F-43m GaN(111)A on F-43m SiC(111)B, fit 3 by HSE06 (remark: not checked against measurements) → conduction-band offset (GaN minus SiC) 0.56 eV; vs measured: the interface of SiC with GaN: conduction band offset 0.62 eV (in size, on 6H-SiC, type-II)
cubic BP(100) on cubic GaN(100), fit 2 by r2SCAN+rVV10 (remark: this method missed its lab check) → conduction-band offset (BP minus GaN) 1.16 eV